EAM (force field) gives Ti3Mo2Al (P4/mmm, no. 123) (remark: doubtful: it relaxed to a cell whose proportions differ from the given one's by over 8%) a unit-cell volume of 101.2 Å³ and a number of formula units Z of 1.
r2SCAN meta-GGA gives LaPd2O4 (I41/a, no. 88) a volume of the unit cell (28 atoms) of 363.2 Å³.
r2SCAN meta-GGA gives Y2Pt2Te (P-6m2, no. 187) a volume of the unit cell (Z = 1) of 129.0 Å³.
WC gives CuHfP2 (P4/nmm, no. 129) a unit cell volume of 116.4 Å³ and a number of formula units Z of 2.